Simulation summary

* hexagonal boron(III) fluoride (P63/m): BSE on r2SCAN linear dichroism of the B K edge 34.80 Mb